- triclinic Mo6 O24 Zn7 (P-1): r2SCAN+U shifted to the HSE06 gap refractive index at 589 nm (at 31° from b) 2.06, refractive index at 589 nm (at 36° from a) 2.10, refractive index at 589 nm (at 26° from c) 2.12
- monoclinic Mg1 Se2 Zn1 (Cm): r2SCAN+rVV10 shifted to the HSE06 gap refractive index at 589 nm (perpendicular to the ab plane) 2.37, refractive index at 589 nm (along a) 2.38, refractive index at 589 nm (along b) 2.39
- Y2Se2S (Immm): r2SCAN+rVV10 shifted to the HSE06 gap refractive index at 589 nm (along a) 2.77, refractive index at 589 nm (along b) 2.72, refractive index at 589 nm (along c) 2.65
- tetragonal Au2 Cl8 Pb1 (I422): r2SCAN+rVV10 shifted to the HSE06 gap refractive index at 589 nm (across c) 2.28, refractive index at 589 nm (along c) 2.51
- monoclinic Cu1 Pd1 Rb1 S5 (P21/m): r2SCAN shifted to the HSE06 gap refractive index at 589 nm (at 13° from c) 3.23, refractive index at 589 nm (along b) 3.88, refractive index at 589 nm (at 24° from a) 4.33
- rhombohedral Ag3 Br8 Cd1 K3 (R-3m): r2SCAN+rVV10 shifted to the HSE06 gap refractive index at 589 nm (across c) 1.90, refractive index at 589 nm (along c) 1.87
- TaVF6 (R-3m): r2SCAN+U shifted to the HSE06 gap refractive index at 589 nm (across c) 1.68, refractive index at 589 nm (along c) 1.65
- monoclinic Pd1 Se3 Sn1 (C2/m): r2SCAN+rVV10 shifted to the HSE06 gap refractive index at 589 nm (along a) 3.31, refractive index at 589 nm (perpendicular to the ab plane) 3.92, refractive index at 589 nm (along b) 4.14
- monoclinic Cu1 F6 Ge1 (P21/c): r2SCAN shifted to the HSE06 gap refractive index at 589 nm (at 15° from a) 1.46, refractive index at 589 nm (along b) 1.50, refractive index at 589 nm (at 20° from c) 1.50
- K4Zn2SnSi (Amm2): r2SCAN shifted to the HSE06 gap refractive index at 589 nm (along a) 5.11, refractive index at 589 nm (along b) 3.39, refractive index at 589 nm (along c) 4.62
- monoclinic Bi1 Ca1 Ni1 O5 (P21/c): r2SCAN+U shifted to the HSE06 gap refractive index at 589 nm (perpendicular to the bc plane) 2.09, refractive index at 589 nm (along c) 2.20, refractive index at 589 nm (along b) 2.29
- monoclinic C10H16N6O6 (P21/c): r2SCAN+rVV10 shifted to the HSE06 gap refractive index at 589 nm (at 20° from a) 1.53, refractive index at 589 nm (along b) 1.71, refractive index at 589 nm (at 45° from c) 1.79
- La3AuSiS7 (P63): r2SCAN shifted to the HSE06 gap refractive index at 589 nm (across c) 2.76, refractive index at 589 nm (along c) 2.70
- rhombohedral Ce1 Fr1 Te2 (R-3m): r2SCAN+rVV10 shifted to the HSE06 gap refractive index at 589 nm (across c) 2.46, refractive index at 589 nm (along c) 2.35
- monoclinic Ag1 Br12 Pb5 (C2/m): r2SCAN+rVV10 shifted to the HSE06 gap refractive index at 589 nm (at 32° from c) 2.24, refractive index at 589 nm (along b) 2.35, refractive index at 589 nm (at 46° from a) 2.51
- triclinic C12H8BrF3N2O3 (P-1): r2SCAN+rVV10 shifted to the HSE06 gap refractive index at 589 nm (along a) 1.54, refractive index at 589 nm (at 26° from b) 2.01, refractive index at 589 nm (at 36° from c) 2.28